Simulation summary

Compound; Space group; Method; Remark; Result
Cd1 S2 Se1 Te1 Zn3; Cm; PET-MAD-S 1.6 (machine-learned potential); -; "volume of the unit cell 765.7 Å³; number of atoms in the cell 32; volume per atom 23.93 Å³"
F2 H2 N1 P1; P2₁/c; r2SCAN+rVV10; -; "volume of the unit cell 270.2 Å³; number of atoms in the cell 24"
Al3 B2 P5; I4̄m2; PET-MAD-S 1.6 (machine-learned potential); -; volume of the unit cell (20 atoms) 333.6 Å³
As3 Ga8 N2 P1 Sb2; C2; PET-MAD-S 1.6 (machine-learned potential); -; "volume of the unit cell 644.4 Å³; number of formula units Z 2; volume per atom 20.14 Å³"
Al1 Mg2 Nb1 O6; Fm3̄m; LDA; -; "volume of the unit cell 420.3 Å³; number of formula units Z 4"
Al1 Cu2 Ga1 O4; P3̄m1; r2SCAN+D3(BJ)-ATM; -; "volume of the unit cell 82.53 Å³; number of formula units Z 1"
Na3Fe2S4; Cm; r2SCAN+rVV10; -; "volume of the unit cell 392.2 Å³; number of atoms in the cell 18"
Au2 Cd1 Ti1; Fm3̄m; r2SCAN; -; "volume of the unit cell 282.2 Å³; number of formula units Z 4"
Au1 Pt3; Cmmm; CHGNet 0.3.0 (machine-learned potential); -; "volume of the unit cell (8 atoms) 131.1 Å³; volume per atom 16.39 Å³"
Li2HfCl6; P-31m; rVV10; -; "volume of the unit cell 201.4 Å³; number of formula units Z 1; volume per atom 22.37 Å³"
Ca2 Gd1 Mo1 O6; P2₁/c; r2SCAN+U; -; "volume of the unit cell 263.2 Å³; number of atoms in the cell 20"
ε-Au₃In; -; SevenNet-0 (machine-learned potential); -; "volume of the unit cell 152.2 Å³; number of atoms in the cell 8; volume per atom 19.02 Å³"
Cr1 F6 K1 Pd1; Imma; r2SCAN+U; -; volume of the unit cell (Z = 4) 555.5 Å³
Co3In2; P-3m1; SevenNet-0 (machine-learned potential); not the ground state; volume of the unit cell (Z = 1) 79.81 Å³
Hg4 S1 Se3; Pmm2; PBEsol; -; volume of the unit cell (8 atoms) 223.4 Å³
Na3Cr3SiS8; R-3m; r2SCAN; -; "volume of the unit cell (hexagonal axes) 839.7 Å³; number of atoms in the cell 45"
rhombohedral CrCl₃; R3̄; LDA; -; "volume of the unit cell (hexagonal axes) 478.9 Å³; number of atoms in the cell 24; volume per atom 19.95 Å³"
karrooite (MgTi₂O₅); -; LAK; -; "volume of the unit cell 368.3 Å³; number of atoms in the cell 32"
Ir7 Sn1; Fm3̄m; SG4; -; "volume of the unit cell 467.4 Å³; number of atoms in the cell 32"
Sn6S; P-31c; rev-vdW-DF2; -; "volume of the unit cell 368.8 Å³; number of formula units Z 2"
KC12(PF6); P-1; r2SCAN+rVV10; -; "volume of the unit cell (Z = 1) 245.6 Å³; volume per atom 12.28 Å³"
Lu3 Pd4; R3̄; r2SCAN; -; volume of the unit cell (hexagonal axes, 42 atoms) 810.6 Å³
Cd2 In1 Pd3; Cmmm; r2SCAN; -; volume of the unit cell (Z = 2) 205.3 Å³
Ga3Al2As2Sb3; I-4m2; PBEsol; -; "volume of the unit cell 526.6 Å³; number of atoms in the cell 20"
O6 Pb2 Ru1 Zr1; C2/m; PBE; -; "volume of the unit cell (Z = 2) 269.9 Å³; volume per atom 13.49 Å³"
alpha-MnMoO4-type CrVO₄; -; HSE06; -; "volume of the unit cell 560.6 Å³; number of atoms in the cell 48"
Cu2 La1 Ni3; P6/mmm; PET-OMat-S (machine-learned potential); -; volume of the unit cell (6 atoms) 88.48 Å³
Li3 O4 P1; P3̄m1; rVV10; -; "volume of the unit cell 161.2 Å³; number of atoms in the cell 16"
C4 Hf1 Nb1 Ta2; P2/m; r2SCAN; -; "volume of the unit cell 91.56 Å³; number of formula units Z 1; volume per atom 11.44 Å³"
Hg1 Mg2 Pt1; P6₃/mmc; LDA; -; volume of the unit cell (Z = 2) 148.8 Å³
Al2 Cu4 Pd1; C2/m; r2SCAN; -; "volume of the unit cell (Z = 2) 177.2 Å³; volume per atom 12.66 Å³"
Cu1 Ga2 O4; Fd3̄m; PET-OMat-S (machine-learned potential); not the ground state; "volume of the unit cell 602.3 Å³; number of atoms in the cell 56; volume per atom 10.76 Å³"